Calculated properties

## tetragonal Pd₂NiAu (P4/mmm)
PBEsol results
v_L (polycrystal): 4.475 km s⁻¹
transverse sound velocity v_t of the polycrystalline aggregate: 2.063 km s⁻¹
Debye temperature derived from elastic moduli: 285.8 K